DFT (r2SCAN) gives zirconium ruthenium platinum antimonide (Zr2RuPtSb2) (I-42d, tetragonal) a specific heat capacity at constant volume c_V (T = 298 K) of 0.196 J g⁻¹ K⁻¹.
DFT (r2SCAN) gives RhCu2 intermetallic (Cm, monoclinic) a distance between nearest copper atoms of 2.55 Å and a nearest-neighbour bond length d(Rh–Cu) of 2.57 Å.
r²SCAN+rVV10 shifted to the HSE06 gap gives barium indium antimonide (Ba11InSb9) (Iba2, orthorhombic) a long-wavelength refractive index of 3.27, an electronic part of the relative permittivity (ε_el) of 10.7, an optical constant n at 589 nm of 3.91, a long-wavelength birefringence of 0.074, an optical birefringence at 589 nm of 0.431 and a lowest photon energy with direct absorption coefficient α_dir ≥ 1 μm⁻¹ of 1.40 eV.
hybrid DFT (HSE06) predicts that MnGeF4 (C2/c, monoclinic) has a magnitude of the largest Mn magnetic moment within atomic spheres of 4.24 μ_B.
DFT-PBEsol predicts that substitutional tellurium on the vanadium site (Te_V) in palmierite-type Ba3V2O8 (with 25% tellurium) (remark: doubtful) has a net spin magnetization integrated over the cell of 0.200 μ_B and a maximum spin magnetic moment on a single atom of 0.052 μ_B.
DFT-PBEsol gives the (10-10) surface of vanadium molybdenum silicide (V3Mo3Si2) (R32, rhombohedral) (9.7 Å slab) a workfunction of 4.22 eV.
HSE12 gives the (110) surface of Sr2Ca intermetallic (I4/mmm, tetragonal) (5.8 Å slab) a computed bandgap energy of 0.00 eV.
hybrid DFT (HSE06) predicts that BiCoSeO6 (P-31c, trigonal) has a computed minimum direct band gap of 3.21 eV, a computed E_g (with SOC) of 2.80 eV and a computed minimum direct band gap with spin-orbit coupling of 2.97 eV.
PET-OMAD-S (machine-learned potential) gives MnFe intermetallic (P4/mmm, tetragonal) a VRH shear modulus G of 154.7 GPa, a Hill-averaged Young's modulus of 391.8 GPa, a highest Γ-point phonon frequency of the simulation cell of 219.5 cm^-1, a mixing energy relative to Fe and Mn in the Fm-3m structure of -35.89 meV/atom, a polycrystalline Poisson's ratio ν (Hill average) of 0.266 and a speed of sound (longitudinal, polycrystalline) of 7.296 km s⁻¹.
HSE06 with spin–orbit coupling predicts that TiNiGe (Pnma) has an undoped c-axis Seebeck coefficient at 300 K of -64 μV/K, an undoped c-axis Seebeck coefficient at 600 K of -45 μV/K and an undoped c-axis Seebeck coefficient at 900 K of -43 μV/K.
r²SCAN with spin–orbit coupling predicts that YMnCoSi2 (I-4m2) has a spin-only saturation magnetization μ₀M_s of 0.53 T.
DFT (LDA) predicts that titanium telluride (TiTe) (P-6m2, hexagonal) has a lowest ω_opt(Γ) (< 0 if imaginary) of 257.2 cm^-1.
r²SCAN with HSE06 band edges predicts that an indium monovacancy (VIn) in indium gallium nitride (InGa3N4) (Cm, monoclinic) (in equilibrium with the host's decomposition products) (remark: further charges may be stable) has a formation energy E_f of the defect with charge +3 for a Fermi level at the top of the valence band of 3.14 eV, a formation energy E_f of the defect with charge +2 for a Fermi level at the top of the valence band of 4.04 eV, a formation energy E_f of the defect with charge +1 for a Fermi level at the top of the valence band of 4.86 eV, a formation energy E_f of the defect with charge 0 for a Fermi level at the top of the valence band of 5.80 eV, a formation energy E_f of the defect with charge -1 for a Fermi level at the top of the valence band of 7.15 eV and a formation energy E_f of the defect with charge -2 for a Fermi level at the top of the valence band of 8.95 eV.
HSE06 with spin–orbit coupling gives MgCd4O5 (I-4) an a-axis electrical conductivity per relaxation time σ/τ of the undoped material at 900 K of 0.00049 ×10¹⁸ per Ω m s and a ratio of c-axis electrical conductivity to relaxation time at 900 K without doping of 0.00049 ×10¹⁸ per Ω m s.
DFT (r2SCAN) gives Ca3ZnPu2N6 (C2/m) a nearest-neighbour bond length d(Pu–N) of 1.93 Å, a nearest-neighbour bond length d(Zn–N) of 1.97 Å and a nearest-neighbour bond length d(Ca–N) of 2.39 Å.
r²SCAN+rVV10 predicts that Fm-3m MgO(100) on R-3m RbLaS2(10-14) has an ideal work of separation (W_sep) of 0.54 J m-2, a shortest interatomic distance across the interface of 2.55 Å and a potential step due to the interface dipole of -0.13 eV.